Calculated properties

ErNiGa4 [Cmcm]
functional: r2SCAN meta-GGA
ε_2^inter(0.5 eV): 68
ε_2^inter(0.75 eV): 55
ε_2^inter(1 eV): 37
ε_2^inter(1.25 eV): 34
ε_2^inter(1.5 eV): 33
ε_2^inter(2 eV): 28

YPtZn [Pnma]
functional: r2SCAN meta-GGA
shear modulus μ: 30.0 GPa
modulus of elasticity in tension: 82.6 GPa
Poisson's ratio: 0.38
mass density: 9.98 g/cm^3
modulus of hydrostatic compression: 112 GPa
universal anisotropy factor A_U: 1.5

CeAgNSe [P4/nmm]
functional: r2SCAN meta-GGA
calculated band gap E_g: 0.8 eV

Ca4AlSn3 [I4/mcm]
functional: r2SCAN meta-GGA
mean atomic volume: 28 Å^3/atom

RuPtNi2Al4 [P4mm], neutral vacancy on the Ru sublattice (VRu), 32-atom supercell
functional: r2SCAN+rVV10
density of electronic states g(E) within roughly 0.4 eV on either side of the Fermi level: 0.388 states/eV per atom

wolframite-type GaNbO4
functional: r2SCAN meta-GGA
one-dimensional root-mean-square displacement of oxygen at 0 K: 5.3 pm
one-dimensional root-mean-square displacement of oxygen at 300 K: 7.1 pm
one-dimensional root-mean-square displacement of gallium at 0 K: 3.6 pm
one-dimensional root-mean-square displacement of gallium at 300 K: 6.4 pm
one-dimensional root-mean-square displacement of niobium at 0 K: 3.2 pm
one-dimensional root-mean-square displacement of niobium at 300 K: 6.0 pm

Rb3AsBr6 [P2_1/c]
functional: r2SCAN+rVV10
occupied Br 4p band centre relative to the VBM: -1.27 eV

polar orthorhombic hafnia-structured ZrO2(210) covered by TiN(001)
functional: r2SCAN+rVV10
remark: this method failed a lab check: a work of adhesion's change between two substrates
work of separation W_sep: 1.17 J/m^2
adhesion work (no more than twice the surface energy of the metal): 1.17 J/m^2
equilibrium wetting angle θ_eq: 110 deg

L12 Ni3Pd [Pm-3m]
functional: r2SCAN meta-GGA
shear modulus μ: 88 GPa
modulus of elasticity in tension: 231 GPa

Si0.323B0.452C0.226:H glass (7 at.% H, 2.500 g/cm3)
functional: r2SCAN+rVV10
remark: a learned potential made the glass; this method failed its lab check; its conductivities tend to be low
k_AF (T = 600 K): 1.27 W m-1 K-1

Ag2FeAlO4 [P-3m1], for T = 600 K
functional: r2SCAN+U
upper cut-off frequency enclosing 50% of the integrated spectral thermal conductivity κ(ω) for 100 nm grains: 127 1/cm
upper cut-off frequency enclosing 90% of the integrated spectral thermal conductivity κ(ω) for 100 nm grains: 346 1/cm

glassy Si₀.₉₁Ti₀.₀₉OxNy (N/(N+O) = 0.05)
functional: a learned potential
ρ: 2.297 g/cm^3
atomic density: 67.062 atoms/nm³
average coordination number of the cations: 4.020

CoNiGe4 [R-3m]
functional: DFT (PBEsol)
lowest optical phonon frequency at Γ (imaginary shown as negative): 76.70 1/cm

P4/mmm FePd(101) on P63mc BeO(0001)A
functional: r2SCAN+rVV10 with HSE06 band edges
remark: this method failed a lab check: a barrier's change between two metals on one substrate
barrier height Φ_Bn: 4.60 eV
barrier height Φ_Bp: 4.99 eV

chalcopyrite ZnGeAs2, O atom occupying an As lattice site (OAs)
functional: r2SCAN with HSE06 band edges
zero-phonon energy for electron capture at a centre of charge 0: 0.58 eV
lattice relaxation energy for electron capture by the 0 charge state: 0.38 eV
mean phonon energy ħω for electron capture at q = 0: 23 meV
lower bound on the electron–phonon coupling strength (Huang–Rhys S) for electron capture at defect charge 0: 16.7
classical barrier for nonradiative electron capture in the 0 charge state: 0.03 eV

TaZn2Ga4 [I4/mmm]
functional: r2SCAN meta-GGA
partial DOS of Ta 5d states at E_F per eV and Ta atom: 0.57
partial DOS of Zn 3d states at E_F per eV and Zn atom: 0.014
partial DOS of Ga 4s states at E_F per eV and Ga atom: 0.077
partial DOS of Ga 4p states at E_F per eV and Ga atom: 0.29